First-principles data

Task: estimate the r²SCAN result for CePt2Ge2 in P4/nmm.
Answer: density 11.7 g/cm³

Q: What does HSE06 give for a delta-GeS2(101) slab in No. 142 (S termination above Ge, S, S, GeS and S, from the bulk band edges)?
A: The surface electron affinity is 2.82 eV.

Task: estimate the optB88-vdW result for beta-CrPO4 in No. 63 (spins antiparallel between neighbouring (001) planes).
Answer: net magnetic moment 0.00 μB/atom

Q: What does optPBE-vdW give for trigonal Ca3SSe2 in No. 164?
A: The bulk modulus is 52 GPa.

Q: What does r2SCAN+rVV10 give for In(101) on HfO2(001) (baddeleyite structure) (remark: this method failed a lab check: a work of adhesion's change between two substrates)?
A: The work of separation is 0.67 J/m², the work of adhesion (at most twice the metal's surface energy) is 0.67 J/m² and the contact angle is 72 degrees.

Q: What does r²SCAN give for tetragonal Zr-Co-Ni compound ZrCo2Ni4 in No. 139?
A: The magnetisation is 0.65 T and the spin polarisation at Fermi level is -54 %.

Task: estimate the r²SCAN result for triclinic NiSi3P2 in No. 1.
Answer: states at the Fermi level 0.033 per eV per atom

Q: What does a dielectric-dependent hybrid with spin–orbit coupling give for the Sr0.5Ba0.5ZrO3/PbZrO3 interface grown on Sr0.5Ba0.5ZrO3(001)?
A: The hole barrier from the first layer into the second is -1.051 eV, the computed first layer's gap is 5.496 eV and the computed second layer's gap is 3.313 eV.

Q: What does PBEsol give for Sr2Ga3Al5 in C222?
A: The density of states within about 0.4 eV of the Fermi level is 0.277 states/eV per atom.

Task: estimate the PBEsol result for Ruddlesden-Popper Sr2TiO4 in No. 139 (under biaxial strain of +1.5% in the (110) plane, other dimensions fixed).
Answer: lowest optical phonon at the zone centre (negative if imaginary) 97.94 cm⁻¹

Q: What does r²SCAN give for tetragonal ordered Hf0.5Ti0.5O2 in No. 109?
A: The computed least direct gap is 2.92 eV and the computed band gap with spin-orbit coupling is 2.77 eV.
Measurements on Hf0.5Ti0.5O2 (orthorhombic, Pbcn) find an optical gap of 3.42 eV (nanostructure, nanocrystalline sputtered film, allowed indirect transition, optical transmission).

Task: estimate the r²SCAN result for monoclinic La-Au-Ga compound LaAu9Ga3 in No. 12.
Answer: states at the Fermi level per eV per atom of its element (La 5d) 0.67, states at the Fermi level per eV per atom of its element (La 4f) 0.083, states at the Fermi level per eV per atom of its element (Au 5d) 0.084, states at the Fermi level per eV per atom of its element (Ga 4s) 0.11 and states at the Fermi level per eV per atom of its element (Ga 4p) 0.29